Simulation summary

V2NiSe4 (#12) / r²SCAN (remark: With all its spins parallel, the crystal lies 20 meV per spin above this order in r2SCAN, which is far more than in the model. So its spins don't follow the model, and none of these values can be relied on) / Curie Weiss temperature: 372 K
MnCrW (#74) / r²SCAN (remark: With all its spins parallel, the crystal lies 4.6 meV per spin above this order in r2SCAN, which is far less than in the model. So its spins don't follow the model, and none of these values can be relied on) / Curie Weiss temperature: 217 K
Os2Ra3O9 (#166) / r²SCAN (remark: With all its spins parallel, the crystal lies 101 meV per spin above this order in r2SCAN, which is far more than in the model. So its spins don't follow the model, and none of these values can be relied on) / Curie Weiss temperature: -228 K
MoTi3Sr4O12 (#12) / r2SCAN+U / Curie Weiss temperature: -48 K